Simulation summary

Ti2CuZn3 (R-3m) / PBEsol+DMFT / electronic heat capacity coefficient 50.526 mJ/(mol K²)
HfAlC2 (P4/mmm) / DFT (PBEsol) / standard entropy at 298.15 K 81.16 J/(mol K)
VTe2 (R3m) / PBEsol+DMFT / electronic heat capacity coefficient 19.866 mJ/(mol K²)
CaAu2Zn10 (Fmmm) / r2SCAN meta-GGA / formation energy relative to the convex hull 78 meV atom⁻¹ / cohesive energy of the solid 2.01 eV/atom / DOS at E_F 0.33 per eV per atom / γ_bare 10.0 mJ/(mol K²) / volumetric mass density 8.55 g cm⁻³ / DFT+SOC formation energy -0.199 eV/atom
La12YCo7 (R-3) / r2SCAN meta-GGA / formation energy relative to the convex hull 118 meV atom⁻¹ / cohesive energy of the solid 4.17 eV/atom / DOS at E_F 0.86 per eV per atom / γ_bare 40.4 mJ/(mol K²) / volumetric mass density 6.31 g cm⁻³
ordered W0.375Mo0.625 (Im-3m) / PET-OMAD-S (machine-learned potential) / lowest optical phonon frequency at Γ (imaginary shown as negative) 129.7 cm⁻¹ / average linear thermal expansion coefficient at 300 K 5.369 ×10⁻⁶ K⁻¹ / Grüneisen constant γ at 300 K 1.757 / isobaric heat capacity C_p at T = 300 K 23.58 J/(mol K) / standard entropy at 298.15 K 30.66 J/(mol K)
Ti2ZrMoS8 (P2/m), -2.25% uniaxial strain along [100] / PBEsol+DMFT / electronic heat capacity coefficient 16.57 mJ/(mol K²)
ZrFe2B2 (I4/mmm) / r2SCAN meta-GGA / formation energy relative to the convex hull 89 meV atom⁻¹ / cohesive energy of the solid 6.03 eV/atom / DOS at E_F 0.29 per eV per atom / γ_bare 3.45 mJ/(mol K²) / volumetric mass density 6.99 g cm⁻³